Simulation summary

| Formula | Symmetry | Method | Ratio of absorption cross-section to particle volume for a small sphere suspended in water at wavelengths of 400 to 700 nm [μm²/μm³] | Ratio of absorption cross-section to particle volume for a small sphere suspended in water at wavelengths of 700 to 1350 nm [μm²/μm³] |
|---|---|---|---|---|
| ZrTiCS | P-3m1, no. 164 | DFT (r2SCAN) | 20 | 6.3 |
| HfRhIrCu | Pmmm, no. 47 | DFT (r2SCAN) | 8.5 | 4.6 |
| TaRh6Zn5 | Cmmm, no. 65 | DFT (r2SCAN) | 12 | 5.8 |
| YCI | C2/m, no. 12 | r2SCAN+rVV10 | 16 | 15 |